* CrFe3Sb4 (P-3m1, trigonal): DFT-r2SCAN bulk modulus K 77 GPa
* Y3Pt2Au (P4/mmm, tetragonal): DFT-r2SCAN bulk modulus K 111 GPa
* TaNb3Te8 (P-6m2, hexagonal): r²SCAN+rVV10 bulk modulus K 33 GPa
* gahnite (ZnAl2O4): vdW-DF3-opt2 bulk modulus K 199 GPa; vs experiment: bulk modulus = 209 GPa (gahnite, single crystal, adiabatic, natural crystal, ultrasonic)
* CuAs2O4 (P42/mbc): r²SCAN+D3, Reuss's bound, as under hydrostatic pressure bulk modulus K 38 GPa
* C4H4AgN3O2 (Pca21): r²SCAN+rVV10 bulk modulus K 27 GPa
* ThZn3Ga (I4mm, tetragonal): DFT-r2SCAN bulk modulus K 100 GPa
* CaTi4S8 (C2/m, monoclinic): DFT-r2SCAN bulk modulus K 48 GPa
* Zr6PtGa (Pm-3, cubic): DFT-r2SCAN bulk modulus K 117 GPa
* Ba5Ga6 (P-6m2, hexagonal): DFT-HSE06 bulk modulus K 29 GPa
* Sr4Bi3 (I-43d, cubic): r²SCAN+rVV10 bulk modulus K 33 GPa
* CsHSi2O5 (Pnma, orthorhombic): DFT-r2SCAN bulk modulus K 30 GPa
* Ca3Bi4 (Fdd2): DFT-r2SCAN bulk modulus K 32 GPa
* C9H16O4 (P-1, triclinic): r²SCAN+rVV10 bulk modulus K 15 GPa
* PbZrTiSnO6 (R3m): DFT-r2SCAN bulk modulus K 121 GPa
* Lu2Hf4Ga3C3 (Cmcm, orthorhombic): DFT-r2SCAN bulk modulus K 127 GPa
* Ti3Ru (Immm): DFT-r2SCAN bulk modulus K 156 GPa
* HfTeH2 (R3m): DFT-r2SCAN bulk modulus K 97 GPa
* RhNiAl2 (P4/mmm, tetragonal): DFT-HSE06 bulk modulus K 190 GPa
* SrCa2Bi2 (P-3m1): r²SCAN+rVV10 bulk modulus K 31 GPa
* CsScTe2 (P6_3/mmc, hexagonal): PET-MAD-S 1.6 (machine-learned potential) bulk modulus K 31 GPa
* Hf2TiCo2Si3 (Cmcm): DFT-r2SCAN bulk modulus K 173 GPa
* NaTi2O4 (Pnma): r²SCAN+U bulk modulus K 157 GPa
* L12 AgCu3: optB88-vdW bulk modulus K 115 GPa
* Bi2NiRuO8 (Cmmm, orthorhombic): r²SCAN+U bulk modulus K 160 GPa
* Sr8Sb5I (I-4, tetragonal): r²SCAN+rVV10 bulk modulus K 34 GPa
* Zr2NbMn9 (R-3m, rhombohedral): DFT-r2SCAN bulk modulus K 83 GPa
* Ba2Ir9Al9 (P4/nmm, tetragonal): r²SCAN+rVV10 bulk modulus K 80 GPa
* TaAu5 (P4/mmm, tetragonal): DFT-HSE06 bulk modulus K 164 GPa
* Ti3Fe6In2Ga (Immm, orthorhombic): DFT-PBEsol bulk modulus K 193 GPa
* Ag2F5 (C2/m, monoclinic): DFT-r2SCAN bulk modulus K 31 GPa
* CsBi2F7 (Cmmm, orthorhombic): SevenNet-0 (machine-learned potential) bulk modulus K 42 GPa